DFT results

Ba2ZnUO6 in Fm-3m; HSE; calculated direct gap Eg,dir: 3.734 eV